First-principles data

high-temperature clinoenstatite (MgSiO₃) [#15], Si vacancy
functional: r2SCAN with HSE06 band edges
remark: further charges may be stable
emission linewidth at 300 K for electron capture by the -3 charge state: 0.80 eV

Al₂GeSe [#122], Ge self-interstitial
functional: r2SCAN with HSE06 band edges
emission bandwidth at 300 K for hole capture by a center of charge 0: 0.31 eV

low quartz (SiO₂), As dopant on an O site
functional: r2SCAN with HSE06 band edges
remark: further charges may be stable
emission bandwidth at 300 K for hole capture by a center of charge -1: 0.71 eV

orthorhombic BeSiN₂ [#33], Si on the Be site
functional: r2SCAN with HSE06 band edges
remark: further charges may be stable
emission bandwidth at 300 K for hole capture by a center of charge 0: 0.95 eV

VRuAs [F-43m], N on As's site
functional: r2SCAN with HSE06 band edges
remark: further charges may be stable
emission linewidth at 300 K for electron capture by the +2 charge state: 0.20 eV

SrGeTeO₆ [#149], Al dopant on a Ge site
functional: r2SCAN with HSE06 band edges
remark: further charges may be stable
emission linewidth at 300 K for electron capture by the 0 charge state: 0.85 eV

2H-SiC [#186], C vacancy
functional: r2SCAN with HSE06 band edges
emission bandwidth at 300 K for hole capture by a center of charge +1: 0.45 eV

SrGa₂Ge₂O₈ [#14], N dopant on an O site, atomic position 4e: 0.26, 0.63, 0.0
functional: r2SCAN with HSE06 band edges
remark: further charges may be stable
emission bandwidth at 300 K for hole capture by a center of charge -1: 0.71 eV

Hf₇ZrO₁₆ [#2], Zr vacancy
functional: r2SCAN with HSE06 band edges
remark: further charges may be stable
emission linewidth at 300 K for electron capture by the -3 charge state: 0.77 eV

wolframite-type ScNbO4 [P2/c], Mg on Sc's site
functional: r2SCAN with HSE06 band edges
remark: further charges may be stable
emission linewidth at 300 K for electron capture by the 0 charge state: 0.70 eV

CaC₂O₄ [#53], H at an interstitial site
functional: r2SCAN with HSE06 band edges
emission bandwidth at 300 K for hole capture by a center of charge 0: 1.00 eV

BaSrGeS4 [P21/m], Ge vacancy
functional: r2SCAN+rVV10 with HSE06 band edges
remark: By its imaginary polar vibration the perfect crystal would distort at 0 K, and these numbers are for the undistorted form
emission bandwidth at 300 K for hole capture by a center of charge -4: 0.45 eV

MgNH [P6/m], C on N's site, site 6k at 0.08 0.35 0.5
functional: r2SCAN with HSE06 band edges
emission bandwidth at 300 K for hole capture by a center of charge -1: 0.61 eV

BaGeOF₄ [#57], Al dopant on a Ge site
functional: r2SCAN with HSE06 band edges
remark: further charges may be stable
emission linewidth at 300 K for electron capture by the 0 charge state: 0.78 eV

AlN [#216], C dopant on a N site
functional: r2SCAN with HSE06 band edges
emission linewidth at 300 K for electron capture by the 0 charge state: 0.56 eV

Ba6Sc2Al4O15 [P2/c], O vacancy, site 4g at 0.32 0.18 0.69
functional: r2SCAN with HSE06 band edges
remark: further charges may be stable
emission bandwidth at 300 K for hole capture by a center of charge 0: 0.64 eV

brannerite-type ZnV₂O₆ [#12], vanadium self-interstitial
functional: r2SCAN with HSE06 band edges
remark: further charges may be stable
emission bandwidth at 300 K for hole capture by a center of charge +3: 0.54 eV

CaZrV2O8 [I-4m2], N on O's site, site 8i at 0.2 0 0.66
functional: r2SCAN with HSE06 band edges
remark: further charges may be stable
emission linewidth at 300 K for electron capture by the 0 charge state: 0.67 eV

Bi2GeO5 [Cmc21], interstitial Ge
functional: DD-RSH-CAM
remark: further charges may be stable
emission bandwidth at 300 K for hole capture by a center of charge +3: 0.75 eV

MgTe2O5 [Pbcn], Cl on O's site, site 8d at 0.19 0.21 0.18
functional: r2SCAN with HSE06 band edges
emission bandwidth at 300 K for hole capture by a center of charge -1: 0.58 eV

HfSiO4 [I41/amd], Nb on Hf's site
functional: HSE06
emission linewidth at 300 K for electron capture by the +1 charge state: 0.74 eV

2H-WSe₂, Re dopant on a W site
functional: r2SCAN+rVV10 with HSE06 band edges
emission bandwidth at 300 K for hole capture by a center of charge 0: 0.26 eV

BaSi₄O₉ [#188], K dopant on a Ba site
functional: r2SCAN with HSE06 band edges
remark: further charges may be stable
emission linewidth at 300 K for electron capture by the 0 charge state: 0.84 eV

Bi2Al4O9 [Pbam], interstitial Bi
functional: r2SCAN with HSE06 band edges
remark: further charges may be stable
emission bandwidth at 300 K for hole capture by a center of charge +2: 0.52 eV